Calculated properties

[DFT-r2SCAN] La2CuAu (Pmc21): C_abs/V of a small sphere in water (400–700 nm) = 26 μm²/μm³, C_abs/V of a small sphere in water (700–1350 nm) = 4.6 μm²/μm³
[DFT-r2SCAN] Ta2Ru3Sn2 (R3m): ∂Eg/∂p = -2.3 meV/GPa, computed volume deformation potential of the band gap aV = 0.49 eV, computed hydrostatic deformation potential of the lowest direct gap (dE/d ln V) = -1.50 eV, bulk modulus under hydrostatic loading = 215 GPa